crystal, space group, functional, result
trigonal V3Se2Te4, P3m1, rev-vdW-DF2, unit cell volume 216.0 Å³; number of atoms in the cell 9
tetragonal SbBO4, I41/amd, DFT-r2SCAN, unit cell volume 215.5 Å³; number of formula units Z 4; volume per atom 8.980 Å³